HSE06 gives C12H28O4P2PtS4 (P-1, triclinic) a calculated band gap of 3.74 eV.

r2SCAN gives HP3-silicon(IV) sulfide a r2SCAN gap without SOC of 3.53 eV.

r2SCAN+rVV10 gives AgGeMn2Te4 (I-42m, tetragonal) a mean atoms-in-molecules (AIM) charge on Ag of 0.15 e, a mean atoms-in-molecules (AIM) charge on Mn of 0.94 e, a mean atoms-in-molecules (AIM) charge on Ge of 0.46 e and a mean atoms-in-molecules (AIM) charge on Te of -0.62 e.

r2SCAN gives Nb3Sn2Ti3 (10-11) (R32, rhombohedral) a surface formation energy of 1.74 J m-2.

r2SCAN gives AlGd3MnS7 (10-10) (P63, hexagonal) (top layer half a layer of Mn, then 2 S) a local moment on the manganese atoms nearest the surface of 3.94 Bohr magnetons and a local moment on the gadolinium atoms nearest the surface of 6.94 Bohr magnetons.

r2SCAN predicts that Cu2Mg2Sr (C2/m, monoclinic) has an electron occupation of the 3d subshell per copper atom of 9.9 and an occupied Cu 3d band centre relative to E_F of -3.09 eV.

HSE06 predicts that Cs2Li2RhO4 (Immm) (+3% biaxial strain in the (001) plane) has a largest single-site spin moment (m_max) of 0.616 Bohr magnetons.

HSE06 predicts that Ga2Nb3Ti (100) (Cmmm, orthorhombic) (slab thickness = 10.7 Å) (remark: doubtful: it includes the strain energy of another functional's geometry) has a surface formation energy of 2.22 J m-2.

HSE06 gives Cr2O3 (R-3c) an electronic contribution to the dielectric constant of 5.23, a refractive index of 2.29, an optical anisotropy Δn of 0.042, a sub-gap reflectivity R of 0.153 and an α_el of 6.78 Å³ per formula unit. Experimentally, Cr2O3 (R-3c) has an electronic permittivity of 6.5 (from n squared) and a refractive index of 2.5 (at 671 nm).

r2SCANh gives Zn20BeS20 (P1) a ΔE_f of -0.96 eV/atom.

r2SCAN gives Pt4Sc5Sn (P4/mmm, tetragonal) an electron occupation of the 3d subshell per scandium atom of 1.8, an occupied Sc 3d band centre relative to E_F of -2.88 eV, an electron occupation of the 5d subshell per platinum atom of 9.0, an occupied Pt 5d band centre relative to E_F of -3.88 eV, an electron occupation of the 5s subshell per tin atom of 1.5 and an occupied Sn 5s band centre relative to E_F of -7.76 eV.

r2SCAN gives Au3P7Si (P21/m, monoclinic) a density of states at the Fermi level of 0.022 per eV per atom.

HSE06 + spin-orbit coupling gives CdGa4Sb4Se (R3m, rhombohedral) an undoped conductivity σ along lattice vector a divided by scattering time τ at room temperature of 6.8e-06 ×10¹⁸ per Ω m s, an undoped conductivity σ along lattice vector a divided by scattering time τ at 600 K of 0.0060 ×10¹⁸ per Ω m s, an undoped conductivity σ along lattice vector a divided by scattering time τ at 900 K of 0.078 ×10¹⁸ per Ω m s, an intrinsic electrical conductivity in the c direction divided by the relaxation time at room temperature of 4.5e-06 ×10¹⁸ per Ω m s, an intrinsic electrical conductivity in the c direction divided by the relaxation time at 600 K of 0.0039 ×10¹⁸ per Ω m s and an intrinsic electrical conductivity in the c direction divided by the relaxation time at 900 K of 0.043 ×10¹⁸ per Ω m s.

r2SCAN predicts that ScGaN2 (C2/m) has a calculated band gap of 1.61 eV.

r2SCAN gives MoNiB2 (Pnma) a bulk modulus B of 277 GPa.

r2SCAN gives Mg2RhIrO8 (Cmmm) (at 300 K) a median mean free path Λ of thermal energy carriers of 53 nm, a κ-weighted median phonon speed of 3.5 km/s and a median heat-carrier lifetime of 13 ps.

HSE06 gives GaGeIr2Sr2 (P4mm, tetragonal) a lowest optical-branch frequency at the BZ center (negative for an imaginary mode) of 100.5 cm-1.

r2SCAN+rVV10 gives Se8TaTi3 (P-3m1, trigonal) (at the lattice parameters of Hf3TaSe8) a calculated band gap of 0.00 eV.

HSE06 gives a random alloy of Bi2O2Te0.125Se0.875 (I4/mmm) a calculated band gap bowing parameter of 0.41 eV.

rev-vdW-DF2 gives AlB2N3 (Cm, monoclinic) (-1% (001) biaxial strain) a strain-induced change in total energy of 3.000 meV per atom and a mean in-plane stress σ_∥ (positive = tensile) of -5.446 GPa.

HSE06 gives AsMgRb (P4/nmm, tetragonal) a calculated band gap of 1.80 eV.

r2SCAN predicts that As12Fe4Sr skutterudite has a crystal density of 6.92 g cm⁻³, a decomposition energy ΔE_d (compound minus competing phases) of 7 meV per atom, a cohesive energy (E_coh) of 3.49 eV/atom and an electronic DOS g(E_F) of 0.10 per eV per atom.

r2SCAN gives AlLa3O (Pm-3m, cubic) a crystal density of 5.97 g cm⁻³, a decomposition energy ΔE_d (compound minus competing phases) of -32 meV per atom, a cohesive energy (E_coh) of 5.10 eV/atom and an electronic DOS g(E_F) of 0.48 per eV per atom.

r2SCAN gives ErMg2 Laves phase (10-10) (top layer half a layer of Mg, then 2 Mg and Er2Mg) a surface formation energy of 1.01 J m-2.

r2SCANh predicts that MgO6Tb2Zr (P21/c, monoclinic) (remark: without LO-TO splitting) has a top zone-centre optical mode of 694 cm-1.

r2SCAN gives La4Pt3Rh (Pmm2, orthorhombic) a calculated band gap with SOC of 0.00 eV.

r2SCAN + spin-orbit coupling gives holes in HgC4N2H4Cl2 (C2/m, monoclinic) a maximum power factor divided by relaxation time at room temperature of 13 ×10¹⁰ W/(m K² s), a maximum power factor divided by relaxation time at 600 K of 35 ×10¹⁰ W/(m K² s) and a maximum power factor divided by relaxation time at 900 K of 48 ×10¹⁰ W/(m K² s).

r2SCAN predicts that Sc6PtAl3 (P21/m) has a magnetic moment at the Pt site of 0.06 Bohr magnetons.

r2SCAN+SOC gives YFe2Sn2 (I4/mmm) an average DOS within approximately ±0.2 eV of the Fermi level of 0.404 states/eV per atom, a largest single-site spin moment (m_max) of 2.915 Bohr magnetons and a largest single-atom μ_orb (magnitude) of 0.072 Bohr magnetons.

r2SCAN gives Ir4NiRh (P4/mmm, tetragonal) a mean imaginary dielectric constant ε₂ due to interband transitions at wavelengths of 800 to 2500 nm of 85.

r2SCAN with HSE06 band edges gives the Cd2SeTe(110)–Cr interface (remark: this method failed a lab check: a barrier's change between two contacts on one III–V crystal; this method failed a lab check: a barrier's change between two nitrides or other such compounds on Si or Ge) a Schottky barrier height for electrons of -0.403 eV and a Schottky barrier height for holes of 1.50 eV.

r2SCAN gives Ti4SnN2Se (P-6m2) a main component V_zz of the EFG tensor at Sn of -28.5 ×10²¹ V/m², a η_Q(Sn) of 0.00, a main component V_zz of the EFG tensor at N of -0.28 ×10²¹ V/m², a η_Q(N) of 0.00, a magnitude of e²qQ/h at the N site of 0.139 MHz and a position of the highest-frequency peak in the nitrogen NQR spectrum of 0.104 MHz.